Simulation summary

Within GGA-PBEsol, Zr₂CO (space group P4/mmm) is found to have a conventional cell volume of 48.75 Å³, a number of formula units Z of 1 and a volume per atom of 12.19 Å³.

PN₃S₂Cl₂F₂ (space group P1) was studied in r²SCAN+D4, where its conventional cell volume equals 190.0 Å³ and its number of atoms in the cell equals 10.

Within PET-OMat-S+D3(BJ) (machine-learned potential), indium monotelluride (space group C2/m) is found to have a conventional cell volume (Z = 4) of 243.8 Å³.

cubic vanadium nitride was studied in WC, where its conventional cell volume (Z = 4) equals 68.57 Å³.

Within r²SCAN, indium phosphate (space group P3₁21) is found to have a conventional cell volume of 247.4 Å³ and a number of formula units Z of 3.

LaPdAl (space group Pnma) was studied in HSE, where its conventional cell volume (12 atoms) equals 264.0 Å³.

Within r²SCAN+rVV10, NaZn4Ga (space group P-6m2) is found to have a conventional cell volume (Z = 1) of 101.8 Å³ and a volume per atom of 16.96 Å³.

ordered Sc₃CSe₀.₅S₁.₅ (space group C2/m) was studied in r²SCAN, where its conventional cell volume equals 397.2 Å³ and its number of atoms in the cell equals 24.